orthorhombic LaPt (space group No. 62) / r²SCAN / elastic constant (C44) 33.5 GPa / elastic constant (C55) 20.8 GPa / elastic constant (C66) 27.0 GPa
monoclinic MnTeS4 (space group No. 10) / r2SCAN+rVV10 / elastic constant (C46) -5.5 GPa